When La8CoRh2Pd (P2/m) is calculated with r2SCAN, the E above hull is 71 meV/atom, the cohesive energy per atom is 4.67 eV/atom, the electronic DOS g(E_F) is 0.89 per eV per atom, the band-structure Sommerfeld coefficient γ_band is 25.1 mJ/(mol K²) and the density is 6.39 g/cm³.
We ran r2SCAN on Ti3PtN (Cmcm) and found that its E above hull is 39 meV/atom, its cohesive energy per atom is 6.22 eV/atom, its electronic DOS g(E_F) is 0.65 per eV per atom, its band-structure Sommerfeld coefficient γ_band is 7.70 mJ/(mol K²), its density is 8.57 g/cm³ and its DFT+SOC formation energy is -1.320 eV/atom.
We ran r2SCAN on Mn5Ge3 (C2/c) and found that its E above hull is 63 meV/atom, its cohesive energy per atom is 3.60 eV/atom, its electronic DOS g(E_F) is 0.58 per eV per atom, its band-structure Sommerfeld coefficient γ_band is 11.04 mJ/(mol K²) and its density is 6.82 g/cm³.
When ThRh4B4 (P42/nmc) is calculated with r2SCAN, the E above hull is 46 meV/atom, the cohesive energy per atom is 6.46 eV/atom, the electronic DOS g(E_F) is 0.35 per eV per atom, the band-structure Sommerfeld coefficient γ_band is 7.38 mJ/(mol K²), the density is 10.51 g/cm³ and the DFT+SOC formation energy is -0.630 eV/atom.
When CaFe2Al2C (P4/mmm) is calculated with r2SCAN, the E above hull is 215 meV/atom, the cohesive energy per atom is 4.43 eV/atom, the electronic DOS g(E_F) is 0.31 per eV per atom, the band-structure Sommerfeld coefficient γ_band is 4.38 mJ/(mol K²) and the density is 4.15 g/cm³.
We ran r2SCAN on YMg2CuAu4 (R-3m) and found that its E above hull is 96 meV/atom, its cohesive energy per atom is 3.70 eV/atom, its electronic DOS g(E_F) is 0.36 per eV per atom, its band-structure Sommerfeld coefficient γ_band is 6.88 mJ/(mol K²), its density is 11.06 g/cm³ and its DFT+SOC formation energy is -0.567 eV/atom.
When Ni5Zn6 (Immm) is calculated with r2SCAN, the E above hull is 36 meV/atom, the cohesive energy per atom is 3.13 eV/atom, the electronic DOS g(E_F) is 0.46 per eV per atom, the band-structure Sommerfeld coefficient γ_band is 11.9 mJ/(mol K²) and the density is 8.44 g/cm³.
We ran r²SCAN+rVV10 on Y6AuTe2 (P-62m) and found that its E above hull is 40 meV/atom, its cohesive energy per atom is 4.79 eV/atom, its electronic DOS g(E_F) is 0.95 per eV per atom, its band-structure Sommerfeld coefficient γ_band is 20.16 mJ/(mol K²), its density is 6.66 g/cm³ and its DFT+SOC formation energy is -0.923 eV/atom.